{"formula": "ZnSnSbAs", "sg": "Cc", "case": "electrons", "xc": "r2SCAN+SOC", "remark": "The undoped crystal's own electrons and holes change the coefficient by 10 μV/K or more up to 10¹⁸ per cm³ at 600 K and up to 10¹⁹ at 900 K, and the second set's often at heavier doping and lower temperature too. Those values hang on the gap, and on giving electrons and holes the same relaxation time. r2SCAN usually makes a gap too narrow. HSE06 gives these bands a gap of 0.45 eV", "maximum PF/τ at room temperature with a Seebeck coefficient of at least 100 μV/K in magnitude [×10¹⁰ W/(m K² s)]": 0.50, "maximum PF/τ at 600 K with a Seebeck coefficient of at least 100 μV/K in magnitude [×10¹⁰ W/(m K² s)]": 29}
{"formula": "rhombohedral Bi6MoO12", "sg": "R-3, No. 148", "case": "n-type conduction", "xc": "HSE06+SOC", "maximum power factor divided by relaxation time at room temperature [×10¹⁰ W/(m K² s)]": 13, "maximum power factor divided by relaxation time at 600 K [×10¹⁰ W/(m K² s)]": 27, "maximum power factor divided by relaxation time at 900 K [×10¹⁰ W/(m K² s)]": 34}